KLi2AgBr4 [I-42m] was studied in r2SCAN+rVV10, where its electron density-of-states effective mass equals 0.42 m_e, its 300 K effective density of conduction-band states NC equals 6.8e+18 cm^-3, its E_CB2 − E_CB1 equals 1.84 eV, its hole effective mass mp* equals 9.9 m_e, its DOS effective mass m*_DOS (holes) equals 22 m_e and its valence-band effective DOS at 300 K equals 2.6e+21 cm^-3.

Within DFT-r2SCAN, MgSb2O10P2 [P1] is found to have a mean Bader charge on magnesium atoms of 1.77 e, a mean Bader charge on antimony atoms of 2.64 e, a mean Bader charge on phosphorus atoms of 3.88 e and a mean Bader charge on oxygen atoms of -1.48 e.

ZrHf2BaN4 [R-3m] was studied in DFT-r2SCAN, where its crystal density equals 9.77 g cm⁻³, its E_coh equals 6.65 eV/atom and its electronic DOS g(EF) equals 0.258 per eV per atom.

AlBiF6 [R-3] (at 16 gigapascals) was studied in HSE06+BSE, where its ground-state direct-exciton binding energy equals 1.040 eV, its E_opt (first bright exciton) equals 5.814 eV and its n at 589 nm including e–h interaction equals 1.770.

Within r2SCAN with spin–orbit coupling, ordered Hg0.5Zn0.5Te [Pmn21] (remark: The undoped crystal's own electrons and holes change the coefficient by 10 μV/K or more up to 10¹⁸ per cm³ at 600 K and up to 10¹⁹ at 900 K, and the second set's often at heavier doping and lower temperature too. Those values, of which some even have their sign reversed, hang on the gap, and on giving electrons and holes the same relaxation time. r2SCAN usually makes a gap too narrow. HSE06 gives these bands a gap of 0.69 eV) is found to have an undoped electrical conductivity over relaxation time along the c axis at 600 K of 0.10 ×10¹⁸ per Ω m s and an undoped electrical conductivity over relaxation time along the c axis at 900 K of 0.47 ×10¹⁸ per Ω m s.

Within r2SCAN+U, Co3Cu2O8 [P-1] is found to have a shear modulus of elasticity of 110 GPa, a Young modulus of 281 GPa, a Poisson ratio of 0.27, a crystal density of 6.12 g cm⁻³, a hydrostatic bulk modulus of 204 GPa and a Ranganathan–Ostoja-Starzewski anisotropy index of 0.18.

Within DFT-r2SCAN, RhP (rhodium monophosphide) [Pnma] is found to have an average interband dielectric loss factor ε″ over the 800–2500 nm band of 21.

Within DFT-PBEsol, Ag5Pt [Cmmm] is found to have a volume per atom of 16.3 Å³/atom.

Sr2In2O5 (100) [Ima2] on top of BeO (10-10) [P63mc] was studied in r2SCAN+rVV10 with HSE06 band edges, where its hole barrier from Sr2In2O5 into BeO equals 3.71 eV and its electron barrier from BeO into Sr2In2O5 equals -3.58 eV.

Ti2Mn [I4/mmm] (double counting: fixed, bands: pbesol, kelvin: 600) was studied in PBEsol+DMFT at 600 K with a fixed double counting, where its magnetic-ion contribution to the states at the poorer edge of the DMFT gap (0 if there is no gap or a wide band sets it) equals 0.00 % and its DMFT average long-lived local moment per Mn atom equals 0.23 μ_B.

Within DFT-HSE06, ordered Hf2In0.5Ga0.5N [P-6m2] (remark: doubtful: it includes the strain energy of another functional's geometry) is found to have an enthalpy of formation of -1.13 eV/atom.

SrCaIn2Br6 [R3] was studied in r2SCAN+rVV10, where its effective mass of electrons in the (001) plane equals 1.8 m_e and its me*[001] equals 0.78 m_e.

Within DFT-r2SCAN, La2ScSnO [P4/mmm] is found to have a stiffness coefficient c11 of 118 GPa, a stiffness coefficient c12 of 12.4 GPa, a stiffness coefficient c13 of 63.6 GPa, a stiffness coefficient c33 of 158 GPa, a stiffness coefficient c44 of 52.2 GPa and a stiffness coefficient c66 of 11.1 GPa.

C10H20N2O8 [Pc] was studied in r2SCAN+rVV10, where its hole eff. mass (10° from [101]) equals 6.3 m_e and its hole eff. mass (4° from [10−1]) equals 41 m_e.

Within r2SCAN+rVV10, PdBa3P4 [Immm] is found to have a mean Bader charge on barium atoms of 1.29 e, a mean Bader charge on palladium atoms of -0.25 e and a mean Bader charge on phosphorus atoms of -0.91 e.

Within DFT-r2SCAN, Ga2Ag5Mg2 [C2/c] is found to have a principal component of the electric field gradient at the magnesium site of -1.09 ×10²¹ V/m², an electric field gradient asymmetry η at the magnesium nucleus of 0.77, a magnitude of e²qQ/h at the Mg site of 5.24 MHz, a highest zero-field quadrupole resonance frequency of the Mg nuclei of 1.44 MHz, a principal component of the electric field gradient at the gallium site of 5.60 ×10²¹ V/m² and an electric field gradient asymmetry η at the gallium nucleus of 0.51.

HfGaSbO6 [P21/c] was studied in r2SCAN+rVV10, where its crystal density equals 7.82 g cm⁻³, its energy above the convex hull of competing phases equals 25 meV per atom and its E_coh equals 5.80 eV/atom.

SnGaHf4N2 [P-6m2] was studied in DFT-r2SCAN, where its Bader volume averaged over Hf sites equals 14.0 Å³, its Bader volume averaged over Ga sites equals 22.2 Å³, its Bader volume averaged over Sn sites equals 25.6 Å³ and its Bader volume averaged over N sites equals 12.0 Å³.

Within DFT-r2SCAN, RhNdSi2 [Cmcm] (remark: 4f levels left out) is found to have a calculated bandgap energy of 0.00 eV.

MnZrSb2 [P-3m1] was studied in DFT-r2SCAN, where its bare intraband plasma frequency ħω_p equals 4.31 eV, its minimum Drude plasma frequency over polarization directions equals 4.10 eV, its lowest bulk plasmon energy equals 16.42 eV, its solar absorptivity of the opaque material equals 50 %, its luminous transmittance T_lum for a 10 nm thin film equals 28 % and its width of the energy range where the principal components of Re ε differ in sign equals 0.00 eV.

AuCu4Mg [F-43m] was studied in DFT-r2SCAN, where its mean Bader charge on magnesium atoms equals 1.63 e, its mean Bader charge on copper atoms equals -0.20 e and its mean Bader charge on gold atoms equals -0.84 e.

Within r2SCAN with spin–orbit coupling, electrons in AgBiTe2 (silver bismuth ditelluride) [R-3m] (remark: The undoped crystal's own electrons and holes change the coefficient by 10 μV/K or more up to 10²⁰ per cm³ at 300 K, up to 10²⁰ at 600 K and up to 10²⁰ at 900 K, and the second set's often at heavier doping and lower temperature too. Those values, of which some even have their sign reversed, hang on the overlap, and on giving electrons and holes the same relaxation time. r2SCAN can close a real gap. HSE06 gives these bands a gap of 0.15 eV) is found to have a maximum PF/τ at 300 K of 18 ×10¹⁰ W/(m K² s), a maximum PF/τ at 600 K of 58 ×10¹⁰ W/(m K² s) and a maximum PF/τ at 900 K of 100 ×10¹⁰ W/(m K² s).

Within r2SCAN+rVV10, non-crystalline Hf0.8Al0.11Zr0.09O1.439N0.337 (remark: a learned potential made the glass) is found to have a volumetric mass density of 8.76 g cm⁻³.

C22H24N2O6 [P-1] was studied in r2SCAN+rVV10, where its Bader volume averaged over C sites equals 7.7 Å³, its Bader volume averaged over H sites equals 6.0 Å³, its Bader volume averaged over O sites equals 16.9 Å³ and its Bader volume averaged over N sites equals 11.4 Å³.

TaCu3Se2STe [Cm] was studied in DFT-PBEsol, where its Γ-point frequency of the computational cell's topmost phonon branch equals 399.5 cm-1 and its mixing energy relative to Cu3TaS3Te and Cu3TaSe3Te in the R3m structure equals -0.914 meV per atom.

DyRh4B4 [P42/nmc] was studied in DFT-r2SCAN, where its bulk modulus B equals 245 GPa.

TiSc4N5 [I4/m] was studied in DFT-r2SCAN, where its crystal density equals 4.54 g cm⁻³, its energy above the convex hull of competing phases equals 7 meV per atom, its E_coh equals 6.60 eV/atom and its electronic DOS g(EF) equals 0.17 per eV per atom.

HfLiNaBr6 [P-31c] was studied in r2SCAN+rVV10, where its ab-plane hole mass equals 12 m_e and its m*h,∥c equals 1.1 m_e.

Holes in IrSbAs [P21/c] was studied in HSE06 with spin–orbit coupling, where its Seebeck coefficient S at T = 300 K and doping concentration 1e+18 cm⁻³ equals 523 uV/K, its Seebeck coefficient S at T = 300 K and doping concentration 1e+19 cm⁻³ equals 328 uV/K, its Seebeck coefficient S at T = 300 K and doping concentration 1e+20 cm⁻³ equals 153 uV/K and its Seebeck coefficient S at T = 300 K and doping concentration 1e+21 cm⁻³ equals 53 uV/K.

amorphous Al57Mg33Si10 oxide was studied in r2SCAN+rVV10 (remark: a learned potential made the glass), where its volumetric mass density equals 3.00 g cm⁻³.

Interstitial Sc (Sc_i) in spinel Sc2CdSe4 was studied in r2SCAN+rVV10 with HSE06 band edges (remark: further charges may be stable), where its (3+/2+) thermodynamic transition level above the valence band edge equals 1.02 eV, its (3+/2+) thermodynamic transition level below the conduction band edge equals 0.34 eV, its (2+/1+) thermodynamic transition level above the valence band edge equals 1.14 eV and its (2+/1+) thermodynamic transition level below the conduction band edge equals 0.22 eV.

CoCu2YBa2O7 [Pmmm] was studied in r2SCAN+U, where its calculated bandgap energy equals 0.47 eV.